DFT results

r²SCAN predicts that tetragonal Cu3Ag [P4/nmm] has a unscreened plasma energy of free electrons of 8.62 eV, a least unscreened plasma energy over polarisations of 8.29 eV, a plasmonic quality −ε1/ε2 at 633 nm of 1.8, a sunlight absorbed by an opaque piece of 18 %, a daylight through a 10 nm film of 43 % and a width of hyperbolic range of 0.00 eV. r2SCAN+rVV10 predicts that orthorhombic La5Bi4Te [Immm] has a unscreened plasma energy of free electrons of 2.68 eV, a least unscreened plasma energy over polarisations of 2.60 eV, a lowest plasmon of 0.75 eV, a width of clear window above plasmon of 0.29 eV, a sunlight absorbed by an opaque piece of 64 % and a daylight through a 10 nm film of 37 %. r²SCAN predicts that orthorhombic Sr3Mg3Zn8 [Immm] has a unscreened plasma energy of free electrons of 3.88 eV, a least unscreened plasma energy over polarisations of 3.46 eV, a lowest plasmon of 11.00 eV, a plasmonic quality −ε1/ε2 at 633 nm of 1.0, a sunlight absorbed by an opaque piece of 28 % and a daylight through a 10 nm film of 28 %. r²SCAN gives tetragonal MnPd2Pt5 [I4/mmm] a unscreened plasma energy of free electrons of 5.43 eV, a least unscreened plasma energy over polarisations of 4.39 eV, a plasmonic quality −ε1/ε2 at 633 nm of 0.61, a sunlight absorbed by an opaque piece of 26 %, a daylight through a 10 nm film of 17 % and a width of hyperbolic range of 0.00 eV. r²SCAN gives orthorhombic SrCaGaSi [Amm2] a unscreened plasma energy of free electrons of 2.39 eV, a least unscreened plasma energy over polarisations of 1.09 eV, a lowest plasmon of 12.15 eV, a sunlight absorbed by an opaque piece of 57 %, a daylight through a 10 nm film of 30 % and a width of hyperbolic range of 0.40 eV. r2SCAN+rVV10 gives orthorhombic Rb2ScSe3 [Cmcm] a unscreened plasma energy of free electrons of 3.02 eV, a least unscreened plasma energy over polarisations of 0.01 eV, a lowest plasmon of 2.46 eV, an interband onset of 2.97 eV, a width of clear window above plasmon of 0.51 eV and a sunlight absorbed by an opaque piece of 67 %. r²SCAN gives tetragonal Rh2CuAl4 [P4/mmm] a unscreened plasma energy of free electrons of 7.04 eV, a least unscreened plasma energy over polarisations of 6.67 eV, a lowest plasmon of 18.02 eV, a plasmonic quality −ε1/ε2 at 633 nm of 2.3, a sunlight absorbed by an opaque piece of 27 % and a daylight through a 10 nm film of 59 %. r2SCAN+rVV10 predicts that TlCuScSe3 [P21/m] has a unscreened plasma energy of free electrons of 2.14 eV, a least unscreened plasma energy over polarisations of 1.23 eV, a lowest plasmon of 17.15 eV, a sunlight absorbed by an opaque piece of 70 %, a daylight through a 10 nm film of 66 % and a width of hyperbolic range of 0.00 eV. r²SCAN predicts that LaTaIr2Al [I-4m2] has a unscreened plasma energy of free electrons of 3.44 eV, a least unscreened plasma energy over polarisations of 2.57 eV, a lowest plasmon of 15.11 eV, a sunlight absorbed by an opaque piece of 45 %, a daylight through a 10 nm film of 30 % and a width of hyperbolic range of 0.00 eV. r²SCAN predicts that orthorhombic Mg8IrAg2 [Immm] has a unscreened plasma energy of free electrons of 5.15 eV, a least unscreened plasma energy over polarisations of 3.95 eV, a lowest plasmon of 11.57 eV, a plasmonic quality −ε1/ε2 at 633 nm of 0.41, a sunlight absorbed by an opaque piece of 29 % and a daylight through a 10 nm film of 24 %. r²SCAN gives monoclinic La8Au2Zn [C2/m] a unscreened plasma energy of free electrons of 2.55 eV, a least unscreened plasma energy over polarisations of 2.28 eV, a lowest plasmon of 10.89 eV, a plasmonic quality −ε1/ε2 at 633 nm of 0.51, a sunlight absorbed by an opaque piece of 33 % and a daylight through a 10 nm film of 22 %. r²SCAN gives rhombohedral Sc4Ru3Ge [R-3m] a unscreened plasma energy of free electrons of 3.94 eV, a least unscreened plasma energy over polarisations of 3.70 eV, a lowest plasmon of 13.15 eV, a plasmonic quality −ε1/ε2 at 633 nm of 0.06, a sunlight absorbed by an opaque piece of 44 % and a daylight through a 10 nm film of 32 %. r²SCAN gives orthorhombic YPt2Zn5 [Immm] a unscreened plasma energy of free electrons of 5.27 eV, a least unscreened plasma energy over polarisations of 4.60 eV, a lowest plasmon of 11.68 eV, a plasmonic quality −ε1/ε2 at 633 nm of 0.99, a sunlight absorbed by an opaque piece of 28 % and a daylight through a 10 nm film of 29 %. r²SCAN gives Sc4Pd2AgGa [R-3m] a unscreened plasma energy of free electrons of 4.49 eV, a least unscreened plasma energy over polarisations of 4.27 eV, a lowest plasmon of 12.43 eV, a plasmonic quality −ε1/ε2 at 633 nm of 0.28, a sunlight absorbed by an opaque piece of 43 % and a daylight through a 10 nm film of 51 %. r²SCAN predicts that orthorhombic V2W5Mo [Pbam] has a unscreened plasma energy of free electrons of 6.40 eV, a least unscreened plasma energy over polarisations of 6.14 eV, a plasmonic quality −ε1/ε2 at 633 nm of 0.07, a sunlight absorbed by an opaque piece of 36 %, a daylight through a 10 nm film of 19 % and a width of hyperbolic range of 0.00 eV. r²SCAN predicts that tetragonal YSc4Ga5 [P4/mmm] has a unscreened plasma energy of free electrons of 3.58 eV, a least unscreened plasma energy over polarisations of 2.97 eV, a lowest plasmon of 14.22 eV, a plasmonic quality −ε1/ε2 at 633 nm of 0.04, a sunlight absorbed by an opaque piece of 41 % and a daylight through a 10 nm film of 18 %.